Calculated properties

r2SCAN predicts that AgGa3Al in P63mc has an unscreened Drude plasma energy of 8.99 eV, a minimum Drude plasma frequency over polarization directions of 8.85 eV, a lowest plasmon energy of 13.71 eV, a plasmonic FOM (−Re ε/Im ε) at 633 nm of 2.1, a solar absorptance of an opaque sample of 11 % and a T_vis of a 10 nm film of 9 %.
DD-RSH-CAM gives SrPtO3 in Pbca, orthorhombic a theoretical fundamental gap at the DD-RSH-CAM level of 5.07 eV.